{"compound": "BaRh3Sn2", "space_group": "P6/mmm", "system": "-1% biaxial strain in the (11-20) plane", "method": "HSE06", "remark": "doubtful", "E(ε) − E(0) [meV/atom]": 3.188}
{"compound": "Cs2Pb2Se4Sr", "space_group": "C2/m", "system": "(001) in-plane biaxial strain of -1.5%", "method": "SevenNet-l3i5 (machine-learned potential)", "E(ε) − E(0) [meV/atom]": 1.831, "mean biaxial stress (tension positive) [GPa]": -0.515}
{"compound": "perovskite FeO3Sr", "system": "(111) in-plane biaxial strain of -1%", "method": "CHGNet 0.3.0 (machine-learned potential)", "E(ε) − E(0) [meV/atom]": 1.451, "mean biaxial stress (tension positive) [GPa]": -1.999}
{"compound": "TeZn", "space_group": "P6_422", "system": "under uniaxial strain of +2.25% in the [0001] direction", "method": "LAK", "E(ε) − E(0) [meV/atom]": 3.224, "uniaxial stress (+ tensile, − compressive) [GPa]": 1.643}
{"compound": "KLiO2Zn", "space_group": "C2/m", "system": "under uniaxial strain of +1.2% in the [001] direction", "method": "PBEsol", "E(ε) − E(0) [meV/atom]": 0.350, "uniaxial stress (+ tensile, − compressive) [GPa]": 1.245}
{"compound": "Al5InP3Sb3", "space_group": "P3m1", "system": "(0001) in-plane biaxial strain of +1.6%", "method": "r²SCAN", "E(ε) − E(0) [meV/atom]": 5.435, "mean biaxial stress (tension positive) [GPa]": 2.098}
{"compound": "Cu3Ti2", "space_group": "I4/mmm", "system": "(001) in-plane biaxial strain of -1%", "method": "EAM (force field)", "remark": "doubtful: it relaxed to a cell whose proportions differ from the given one's by over 8%", "E(ε) − E(0) [meV/atom]": 0.397, "mean biaxial stress (tension positive) [GPa]": -0.437}
{"compound": "Cd3In2GaP3Se3", "space_group": "Cm", "system": "-0.8% biaxial strain in the (010) plane", "method": "PBEsol", "E(ε) − E(0) [meV/atom]": 1.148, "mean biaxial stress (tension positive) [GPa]": -0.901}
{"compound": "Al2BiLaO6", "space_group": "Imm2", "system": "under uniaxial strain of +3% in the [100] direction", "method": "PBEsol", "E(ε) − E(0) [meV/atom]": 8.839, "uniaxial stress (+ tensile, − compressive) [GPa]": 8.559}
{"compound": "Al2BInN4", "space_group": "P-42m", "system": "uniaxial strain ∥ [001]: +3.6%, transverse dimensions constant", "method": "PBEsol", "E(ε) − E(0) [meV/atom]": 12.16, "uniaxial stress (+ tensile, − compressive) [GPa]": 10.73}
{"compound": "AlIn2O6Ti", "space_group": "R3", "system": "(0001) in-plane biaxial strain of -1%", "method": "MACE-MPA-0 (machine-learned potential)", "E(ε) − E(0) [meV/atom]": 2.295, "mean biaxial stress (tension positive) [GPa]": -3.303}
{"compound": "La4O12Ti3", "space_group": "R-3", "system": "sheared by +3.6% between the [11-20] and [1-100] axes", "method": "MACE-MPA-0+D3(BJ) (machine-learned potential)", "E(ε) − E(0) [meV/atom]": 4.267, "shear stress component [GPa]": 3.108}
{"compound": "GaInPSb", "space_group": "Pmm2", "system": "(100) in-plane biaxial strain of +3%", "method": "WC", "E(ε) − E(0) [meV/atom]": 17.70, "mean biaxial stress (tension positive) [GPa]": 3.186}
{"compound": "HgIn4Sb4Se", "space_group": "R3m", "system": "under uniaxial strain of -0.8% in the [11-20] direction", "method": "PBEsol", "E(ε) − E(0) [meV/atom]": 0.288, "uniaxial stress (+ tensile, − compressive) [GPa]": -0.374}
{"compound": "Cu5Ni3", "space_group": "P4mm", "system": "under uniaxial strain of +1% in the [110] direction", "method": "EAM (force field)", "E(ε) − E(0) [meV/atom]": 0.541, "uniaxial stress (+ tensile, − compressive) [GPa]": 1.454}
{"compound": "HfSe2Te2Zr", "space_group": "Cm", "system": "(100) in-plane biaxial strain of +1.5%", "method": "r2SCAN+D3(BJ)-ATM", "E(ε) − E(0) [meV/atom]": 4.095, "mean biaxial stress (tension positive) [GPa]": 1.576}